First-principles data

With r2SCAN meta-GGA, we obtain for a neutral Al vacancy in Al2CTe (I-42d) (Al-rich) a formation energy before relaxation of 5.27 eV and a net magnetic moment change Δμ of 1 μ_B.
Calculations on a neutral Li-site vacancy in Li3Cu2O4 (C2/m) (site 4i at 0.36 0 0.63, Li-rich) with r2SCAN meta-GGA (remark: Another defect let the crystal relax to a form that is 2 meV per atom lower, so the crystal may be unstable, though in a metal so small a gain may come from the sampling of k-points) yield a formation energy before relaxation of 3.59 eV.
Calculations on a neutral N-site vacancy in hexagonal antiperovskite Ba3SbN (N-rich) with r²SCAN+rVV10 yield a formation energy before relaxation of 3.34 eV.
With r2SCAN meta-GGA, we obtain for a neutral Ga-site vacancy in Pt3Ga7 (Im-3m) (site 12d at 0.25 0 0.5, Ga-rich) a formation energy before relaxation of 1.63 eV and a net magnetic moment change Δμ of 0.0 μ_B.
With r2SCAN meta-GGA, we obtain for a neutral Mn-site vacancy in olivine Mn2GeS4 (site 4c at 0.27 0.25 -0.01, Mn-rich) a formation energy before relaxation of 3.42 eV and a net magnetic moment change Δμ of 4.9 μ_B.
With r2SCAN meta-GGA, we obtain for a neutral Ir-site vacancy in CaIrSn2 (Cmcm) (Ir-rich) a formation energy before relaxation of 1.86 eV and a net magnetic moment change Δμ of 0.0 μ_B.
With r²SCAN+U, we obtain for a neutral Te-site vacancy in Fe2O2(TeO3) (P2_1/c) (Te-rich) a formation energy before relaxation of 9.22 eV and a net magnetic moment change Δμ of 0.0 μ_B.
Calculations on a neutral La-site vacancy in lanthanum copper oxysulfide (P4/nmm) (La-rich) with r2SCAN meta-GGA yield a formation energy before relaxation of 11.39 eV.
Calculations on a neutral Ga vacancy in GaAlO3 (R32) (Ga-rich) with r2SCAN meta-GGA yield a formation energy before relaxation of 10.83 eV and a net magnetic moment change Δμ of 3 μ_B.
Calculations on a neutral Ga-site vacancy in B2 CoGa (Pm-3m) (Ga-rich) with r2SCAN meta-GGA (remark: ends as Co on Ga's site beside a vacancy of Co) yield a formation energy before relaxation of 2.52 eV and a net magnetic moment change Δμ of 2.7 μ_B.
Calculations on a neutral Se-site vacancy in stannite-type copper manganese tin selenide (Se-rich) with r2SCAN meta-GGA yield a formation energy before relaxation of 3.08 eV and a net magnetic moment change Δμ of 0.0 μ_B.
Calculations on a neutral Sr vacancy in Sr9Sn3O2 (P-3m1) (site 6i at 0.17 0.83 0.33, Sr-rich) with r2SCAN meta-GGA yield a formation energy before relaxation of 1.79 eV.